a-Y2O3, Yb incorporated on the Y site by HSE06 (remark: this method missed its lab check; a learned potential made the glass; often inside a band) => standard deviation over sites of the vertical level above valence band (charge 0 to -1) 0.19 eV
a-ZrSiO4, Cl at an interstitial site by HSE06 (remark: this method missed its lab check; a learned potential made the glass) => standard deviation over sites of the vertical level above valence band (charge 0 to -1) 0.39 eV